ZrSi2 in P6222 | MACE-MPA-0 (machine-learned potential) | conventional cell volume (Z = 3): 145.7 Å³
KGaAl2Te4 in C2/c | r2SCAN | conventional cell volume: 2276 Å³ | number of formula units Z: 8
HgMg7Te8 in Pm | r2SCAN | conventional cell volume (16 atoms): 542.8 Å³
Ga5NSb4 in I-4 | PBEsol | conventional cell volume: 477.7 Å³ | number of formula units Z: 2
AlScTa2O8 in P2 | PET-OMat-S (machine-learned potential) | conventional cell volume (Z = 1): 133.6 Å³
Ba2As2O7 in Imma | SevenNet-l3i5 (machine-learned potential) | conventional cell volume (Z = 4): 601.7 Å³
Ca2Ni6Cu3Ag in Imm2 | SOGGA | conventional cell volume: 335.6 Å³ | number of formula units Z: 2 | volume per atom: 13.98 Å³
NiPt in Pm-3m | PET-OMat-S (machine-learned potential) | conventional cell volume (Z = 1): 26.56 Å³
CaCd2Te3 in Cc | r2SCAN+rVV10 | conventional cell volume (24 atoms): 901.0 Å³
CuInO2 in P4mm | LDA | conventional cell volume (Z = 1): 46.01 Å³ | volume per atom: 11.50 Å³
La2Rh3IrAs4 in P-4m2 | r2SCAN | conventional cell volume (10 atoms): 185.9 Å³
PbMgGe2Cl14 in P-31c | vdW-DF-cx | conventional cell volume (36 atoms): 1117 Å³
AlCu3 in P-6m2 | PBE | conventional cell volume: 50.86 Å³ | number of formula units Z: 1
InAuPdSb in P3m1 | PBEsol | conventional cell volume (Z = 1): 83.83 Å³ | volume per atom: 20.96 Å³
SrSc3As3 in C2/m | r2SCAN | conventional cell volume (Z = 8): 1321 Å³
AlTi3N2 MAX phase | r2SCAN | conventional cell volume: 142.2 Å³ | number of formula units Z: 2